First-principles data

We ran r²SCAN on La2Pd4GaGe3 (space group P-4m2) and found that its cell volume V is 194.5 Å³, its number of atoms in the cell is 10 and its volume per atom is 19.45 Å³.

We ran r²SCAN on orthorhombic CoP and found that its cell volume V (Z = 4) is 89.85 Å³.

When VSe2 (space group P-3m1) is calculated with r2SCAN+D3(BJ), the cell volume V (3 atoms) is 59.14 Å³.

When wurtzite MgS is calculated with vdW-DF-cx, the cell volume V is 90.87 Å³ and the number of atoms in the cell is 4.

We ran SevenNet-l3i5 (machine-learned potential) on clinobisvanite (VBiO<sub>4</sub>) and found that its cell volume V (Z = 4) is 315.7 Å³.

We ran r²SCAN on LaRhAuGa<sub>2</sub> (space group #129) and found that its cell volume V (Z = 2) is 199.4 Å³.

When calcite-type MgCO<sub>3</sub> is calculated with PBE, the cell volume V (hexagonal axes) is 289.8 Å³ and the number of atoms in the cell is 30.

When CaRuSi3 (space group Cmmm) is calculated with HSE06, the cell volume V (Z = 4) is 359.4 Å³.

We ran PBEsol on Au<sub>2</sub>AgCu<sub>2</sub>In<sub>2</sub> (space group #12) and found that its cell volume V (14 atoms) is 232.5 Å³ and its volume per atom is 16.61 Å³.

When Mg<sub>4</sub>Ag<sub>3</sub>Au (space group #229) is calculated with LDA, the cell volume V (16 atoms) is 269.2 Å³.

We ran MS-B86bl on MgYCu<sub>4</sub> (space group #216) and found that its cell volume V is 370.8 Å³, its number of formula units Z is 4 and its volume per atom is 15.45 Å³.

We ran PBEsol on Mg<sub>4</sub>PdRh (space group #65) and found that its cell volume V is 207.7 Å³ and its number of atoms in the cell is 12.

We ran PBEsol on CaAuCu<sub>4</sub> (space group #216) and found that its cell volume V is 348.1 Å³ and its number of atoms in the cell is 24.

We ran r2SCAN+U on Ca<sub>14</sub>Ti<sub>13</sub>H<sub>2</sub>O<sub>39</sub> (space group #6) and found that its cell volume V is 788.8 Å³ and its number of atoms in the cell is 68.

When Al<sub>5</sub>NAs<sub>4</sub> (space group #160) is calculated with PBEsol+D3(BJ), the cell volume V (hexagonal axes, Z = 3) is 601.3 Å³.

We ran LDA on Cs2AgBiCl6 double perovskite (space group Fm-3m) and found that its cell volume V (40 atoms) is 1153 Å³ and its volume per atom is 28.83 Å³.

We ran PBEsol on InAlTe<sub>2</sub> (space group #62) and found that its cell volume V is 485.3 Å³ and its number of formula units Z is 4.

We ran PET-OMat-S (machine-learned potential) on Pd<sub>3</sub>Cu (space group #139) and found that its cell volume V is 116.1 Å³ and its number of formula units Z is 2.

We ran r²SCAN on Ag4Au5Ga2 (space group Pbam) and found that its cell volume V is 377.7 Å³ and its number of atoms in the cell is 22.

When CoPt<sub>3</sub>Ni<sub>2</sub>Cu<sub>2</sub>Al<sub>8</sub> (space group #107) is calculated with PBEsol, the cell volume V (32 atoms) is 415.0 Å³.

When Y<sub>3</sub>Se (space group #187) is calculated with r2SCAN+rVV10, the cell volume V is 116.8 Å³, the number of formula units Z is 1 and the volume per atom is 29.20 Å³.

We ran PBEsol on TaW2 (space group Fmmm) and found that its cell volume V is 194.9 Å³, its number of formula units Z is 4 and its volume per atom is 16.24 Å³.

When KLiAg<sub>2</sub>I<sub>4</sub> (space group #23) is calculated with r²SCAN, the cell volume V (16 atoms) is 572.4 Å³.

When AgSbTeSe (space group #160) is calculated with HSE06+D3, the cell volume V (hexagonal axes, Z = 3) is 293.4 Å³ and the volume per atom is 24.45 Å³.